DFT results

Mn$_{2}$Ir$_{6}$B (space group Fm$\bar{3}$m) | DFT (r2SCAN) | states at Fermi level with spin-orbit coupling 0.77 per eV per atom | cohesive energy with spin-orbit coupling 5.91 eV/atom
BaY$_{2}$WTe$_{6}$ (space group Cm) | DFT (r2SCAN) | density 5.59 g/cm³ | energy above competing phases 179 meV/atom | cohesive energy 4.34 eV/atom | states at Fermi level 0.16 per eV per atom
RbSb (001) surface (space group P2$_{1}$2$_{1}$2$_{1}$), t$_{film}$ = 12.7 Å | HISS | surface ionization energy 2.56 eV
PtAg3 (space group Pm-3m) | DFT (r2SCAN) | states at the Fermi level 0.30 per eV per atom